r²SCAN predicts that Cl2 H12 Sr7 (P-6) has a mh* (ab plane) of 24 mₑ and an effective hole mass along the crystallographic c axis of 1.7 mₑ. r2SCAN+U gives FeZrF6 (Immm) an effective hole mass along the crystallographic c axis of 18 mₑ, a hole effective mass along the a axis of 38 mₑ and a b-axis hole mass mh,b of 40 mₑ. r2SCAN+rVV10 predicts that NpH2Br6 (Pnnm) has a b-axis hole mass mh,b of 4.5 mₑ and a hole effective mass along the a axis of 16 mₑ. r²SCAN predicts that Al1 La4 Li1 O8 (Cmmm) has a b-axis hole mass mh,b of 0.87 mₑ, a hole effective mass along the a axis of 6.2 mₑ and an effective hole mass along the crystallographic c axis of 6.9 mₑ. r²SCAN predicts that Ge1 Li1 Se2 (P-1) has a hole effective mass along [01−1] of 0.45 mₑ, a hole effective mass at 2 degrees from the direction perpendicular to the bc plane of 3.1 mₑ and a m*h (13° off [011]) of 9.3 mₑ. r²SCAN predicts that As3 Ga1 O9 (Cc) has a mh* (⊥ bc plane) of 2.3 mₑ, a b-axis hole mass mh,b of 17 mₑ and an effective hole mass along the crystallographic c axis of 17 mₑ. r2SCAN+rVV10 gives Br6 K3 Na2 Tl1 (C2/m) a hole band mass in a direction inclined at 4° to [001] of 1.1 mₑ, a b-axis hole mass mh,b of 4.0 mₑ and a hole effective mass at 4 degrees from the direction perpendicular to the bc plane of 21 mₑ. r²SCAN predicts that Ca1 H5 La1 (I41md) has a mh* (ab plane) of 0.46 mₑ and an effective hole mass along the crystallographic c axis of 0.45 mₑ. r²SCAN predicts that F5 Hf1 Li1 (C2/c) has a hole effective mass at 16 degrees from the direction perpendicular to the bc plane of 9.1 mₑ, a b-axis hole mass mh,b of 14 mₑ and a hole band mass in a direction inclined at 16° to [001] of 29 mₑ. r2SCAN+rVV10 gives Ca1 Mg1 P1 Sb1 Sr1 (Cmc21) a hole effective mass along the a axis of 0.26 mₑ, a b-axis hole mass mh,b of 1.9 mₑ and an effective hole mass along the crystallographic c axis of 2.3 mₑ. r2SCAN+rVV10 gives Cs6 Pb1 S4 (P63mc) a mh* (ab plane) of 8.2 mₑ and an effective hole mass along the crystallographic c axis of 47 mₑ. r2SCAN+U predicts that Cr8 Fe3 Mg1 O16 (P-4m2) has a mh* (ab plane) of 8.7 mₑ and an effective hole mass along the crystallographic c axis of 32 mₑ. r²SCAN predicts that ordered Rb0.6Li0.4F (I4/mmm) has a mh* (ab plane) of 2.1 mₑ. r²SCAN predicts that SmCuO2 (R-3m) has a mh* (ab plane) of 3.7 mₑ and an effective hole mass along the crystallographic c axis of 1.7 mₑ. r2SCAN+U gives Ni1 O9 P2 V1 Zn1 (Pnma) a b-axis hole mass mh,b of 3.4 mₑ. r2SCAN+U+rVV10 predicts that Br4 Ga2 I4 Mn1 (C2/m) has a hole mass 23° off the ab-plane normal of 4.4 mₑ, a b-axis hole mass mh,b of 5.3 mₑ and a m*h (3° off [10−1]) of 12 mₑ.